Simulation summary

r2SCAN+rVV10 run on MgMn2As2 (space group P42/nmc) finished: theoretical density = 4.40 g/cc, energy of cohesion = 3.51 eV/atom
PBE run on Sc7Ni6Sb7 (space group R3) finished: theoretical density = 6.36 g/cc, decomposition energy (negative if stable) = 14 meV per atom, energy of cohesion = 4.70 eV/atom, DOS at E_F = 0.06 per eV per atom
r2SCAN run on Na3Mo4O12 (space group P4/mmm) finished: theoretical density = 4.70 g/cc, decomposition energy (negative if stable) = 17 meV per atom, energy of cohesion = 5.32 eV/atom, DOS at E_F = 0.19 per eV per atom
r2SCAN run on EuNbB4 (space group P6/mmm) finished: theoretical density = 7.41 g/cc, decomposition energy (negative if stable) = 12 meV per atom, energy of cohesion = 6.17 eV/atom, DOS at E_F = 0.40 per eV per atom